At the optB88-vdW level, Sn3Ge2Si3 (space group Cm) (remark: doubtful: it includes the strain energy of another functional's geometry) shows a mixing enthalpy with respect to Cm Ge5Si3 and Cm Sn5Si3 of 24.78 meV per atom.